[r²SCAN+U] Ce2U5O13 (R-3m): volume of the conventional unit cell (hexagonal axes) = 854.4 Å³, number of atoms in the cell = 60
[HSE06] NiVO4 (Cmcm): volume of the conventional unit cell (Z = 4) = 265.9 Å³, volume per atom = 11.08 Å³
[MACE-MPA-0 (machine-learned potential)] La2CuIrAs2O2 (P-4m2): volume of the conventional unit cell (Z = 1) = 144.3 Å³, volume per atom = 18.03 Å³
[r2SCAN] MoB (Pnma): volume of the conventional unit cell (16 atoms) = 165.1 Å³
[r2SCAN] Na2TeO4 (C2/m): volume of the conventional unit cell = 183.5 Å³, number of formula units Z = 2, volume per atom = 13.11 Å³
[PBEsol] IrPtGe (P-62m): volume of the conventional unit cell (9 atoms) = 134.4 Å³
[PET-OMat-S (machine-learned potential)] Hf4V5 (I4/mmm): volume of the conventional unit cell = 314.4 Å³, number of formula units Z = 2
[LDA] CoAs (P63/mmc): volume of the conventional unit cell (Z = 2) = 51.81 Å³